First-principles data

Sc5SeP4 (space group R-3m)
functional: MACE-MPA-0 (machine-learned potential)
lowest ω_opt(Γ) (< 0 if imaginary): 91.27 cm⁻¹

tetragonal SrAg2PbS4 (space group I-42m)
functional: PET-OMat-S (machine-learned potential)
lowest ω_opt(Γ) (< 0 if imaginary): 54.01 cm⁻¹

monoclinic KAuS3 (space group C2/c)
functional: HSE06
lowest ω_opt(Γ) (< 0 if imaginary): -28.89 cm⁻¹

monoclinic MgAgSe2O6 (space group C2/m), +1.2% uniaxial strain along [100]
functional: r²SCAN
lowest ω_opt(Γ) (< 0 if imaginary): 100.2 cm⁻¹